First-principles data

According to DFT (LDA), Ti₂Mo₂Hg in I4/mmm, No. 139 has a magnetic moment of 0.00 μB/formula unit.

According to BLYP+SOC, Hf2CrN3 in Immm (remark: another spin order may be lower) has a magnetic moment of 2.19 μB/formula unit.

At the DFT-r2SCAN level, WIr₇ in Fm3̄m, No. 225 shows a magnetic moment per formula unit of 0.00 μB.

At the DFT-r2SCAN level, LiYSiO4 in P21/c shows a total magnetic moment per formula unit of 0.00 μB.

According to r2SCAN+U, Ni₃VO₅ in Cm, No. 8 has a total magnetic moment of 0.00 μB per formula unit.

According to r2SCAN+rVV10, CsMnFeP₂ in Cmme, No. 67 has a net moment per formula unit of 0.00 μB.

At the r2SCAN+rVV10 level, LiGeSbTe₃ in P3m1, No. 156 shows a total magnetic moment of 0.00 μB/formula unit.

At the DFT-r2SCAN level, RbWPN₄ in P6₃, No. 173 shows a total magnetic moment of 0.00 μB/formula unit.

At the DFT (LDA) level, SrZnOTe in R3m, No. 160 shows a magnetic moment of 0.00 μB/formula unit.

According to DFT (LDA), Mn₂Al₃Ga₃ in C222, No. 21 (remark: another spin order may be lower) has a total spin moment of 3.37 μB/formula unit.

At the DFT-r2SCAN level, ZnCo2S4 in C2/m shows a net moment per formula unit of 0.00 μB.

At the DFT-r2SCAN level, Na2LaGe4 in Immm shows a magnetic moment of 0.00 μB/formula unit.

At the r2SCAN+rVV10 level, MgGa₂SiN₄ in I4̄2m, No. 121 shows a total spin moment of 0.00 μB/formula unit.

At the r2SCAN+U level, MnFeSiO4 in Ima2 shows a net moment of 0.00 μB per formula unit.

According to r2SCAN+rVV10, Na₅AuAs₂ in P6₃/mmc, No. 194 has a magnetic moment per formula unit of 0.00 μB.

At the r2SCAN+U+rVV10 level, CsTi₂BrCl₄ in Cmmm, No. 65 shows a magnetic moment per formula unit of 0.00 μB.